## NpTe2Br2 [C2/m]
r²SCAN+rVV10 results
m*_e (∥ layers): 2.0 m0
conduction-band density-of-states effective mass: 2.3 m0
effective density of states in the conduction band at room temperature: 8.7e+19 cm^-3
spacing of the two lowest conduction bands in the spin channel of the CBM: 0.59 eV
effective hole mass: 2.7 m0
intralayer hole effective mass: 4.2 m0

## ZnHPO4·H2O [P-1]
r²SCAN+rVV10 results
m*_e (∥ layers): 0.47 m0
conduction-band density-of-states effective mass: 0.47 m0
effective density of states in the conduction band at room temperature: 8.1e+18 cm^-3
energy offset of the second conduction band from the first: 1.18 eV
effective hole mass: 8.6 m0
intralayer hole effective mass: 5.9 m0

## ScCrO2Cl2 [Pmm2]
r²SCAN+U+rVV10 results
m*_e (∥ layers): 1.7 m0
conduction-band density-of-states effective mass: 2.5 m0
effective density of states in the conduction band at room temperature: 9.8e+19 cm^-3
spacing of the two lowest conduction bands in the spin channel of the CBM: 0.23 eV
energy separation to the opposite-spin conduction band minimum: 0.98 eV
effective hole mass: 1.4 m0

## In4 Mn1 S8 Zn1 [Cm, No. 8]
r²SCAN+rVV10 results
m*_e (∥ layers): 0.22 m0
conduction-band density-of-states effective mass: 0.21 m0
effective density of states in the conduction band at room temperature: 2.5e+18 cm^-3
spacing of the two lowest conduction bands in the spin channel of the CBM: 0.75 eV
effective hole mass: 2.1 m0
intralayer hole effective mass: 1.4 m0

## Br1 F4 Fe1 Hg1 [C2/m, No. 12]
r²SCAN+U+rVV10 results
m*_e (∥ layers): 43 m0
conduction-band density-of-states effective mass: 22 m0
effective density of states in the conduction band at room temperature: 2.5e+21 cm^-3
spacing of the two lowest conduction bands in the spin channel of the CBM: 0.08 eV
effective hole mass: 1.5 m0
intralayer hole effective mass: 2.2 m0

## F6 Ga1 Y1 [C2/m, No. 12]
r²SCAN+rVV10 results
m*_e (∥ layers): 0.61 m0
conduction-band density-of-states effective mass: 0.61 m0
effective density of states in the conduction band at room temperature: 1.2e+19 cm^-3
energy offset of the second conduction band from the first: 1.73 eV
effective hole mass: 2.8 m0
intralayer hole effective mass: 12 m0

## Bi1 Sb1 Te3 [P2/m, No. 10]
r²SCAN+rVV10 results
m*_e (∥ layers): 0.14 m0
conduction-band density-of-states effective mass: 0.23 m0
effective density of states in the conduction band at room temperature: 2.7e+18 cm^-3
energy offset of the second conduction band from the first: 0.15 eV
effective hole mass: 0.18 m0
intralayer hole effective mass: 0.14 m0
measured: Bi1 Sb1 Te3 (R-3m): hole mass = 0.14 m_e (single crystal, cyclotron mass, field normal to sample surface, p-type metallic sample, Shubnikov-de Haas oscillations)

## ordered SnTe₀.₅Se₁.₅ [Pm, No. 6]
r²SCAN+rVV10 results
m*_e (∥ layers): 0.35 m0
conduction-band density-of-states effective mass: 0.73 m0
effective density of states in the conduction band at room temperature: 1.6e+19 cm^-3
energy offset of the second conduction band from the first: 0.21 eV
effective hole mass: 0.44 m0
intralayer hole effective mass: 0.33 m0

## Ac2 Br8 Pb1 [C2/m, No. 12]
r²SCAN+rVV10 results
m*_e (∥ layers): 1.1 m0
conduction-band density-of-states effective mass: 1.9 m0
effective density of states in the conduction band at room temperature: 6.6e+19 cm^-3
energy offset of the second conduction band from the first: 0.47 eV
effective hole mass: 4.2 m0
intralayer hole effective mass: 3.1 m0

## Au2 F8 Sn1 [P1̄, No. 2]
r²SCAN+rVV10 results
m*_e (∥ layers): 3.3 m0
conduction-band density-of-states effective mass: 10 m0
effective density of states in the conduction band at room temperature: 8.3e+20 cm^-3
energy offset of the second conduction band from the first: 1.70 eV
effective hole mass: 16 m0
intralayer hole effective mass: 16 m0